{"compound": "InGaS₃", "space_group": "P6₁", "method": "r²SCAN+rVV10", "unit cell volume (Z = 6) [Å³]": 698.4, "volume per atom [Å³]": 23.28}
{"compound": "Ga₃Al₃N₄As₂", "space_group": "Cm", "method": "PBE", "unit cell volume [Å³]": 350.1, "number of formula units Z": 2}
{"compound": "Sr₂OsZnO₆", "space_group": "C2/m", "method": "r²SCAN", "unit cell volume [Å³]": 249.0, "number of formula units Z": 2}
{"compound": "CrS₂", "space_group": "Pa3̄", "method": "LDA", "unit cell volume (Z = 4) [Å³]": 173.3, "volume per atom [Å³]": 14.44}
{"compound": "cubic TaC", "method": "PBEsol", "unit cell volume (8 atoms) [Å³]": 87.71}
{"compound": "KBaCuO₃", "space_group": "Imm2", "method": "PBE", "unit cell volume (12 atoms) [Å³]": 202.4}
{"compound": "Zn₂Hg₂SeS₃", "space_group": "P1", "method": "r²SCAN", "unit cell volume (8 atoms) [Å³]": 184.5}
{"compound": "Rb3Cu3Sb2", "space_group": "R-3m", "method": "HSE06", "unit cell volume (hexagonal axes) [Å³]": 772.3, "number of formula units Z": 3}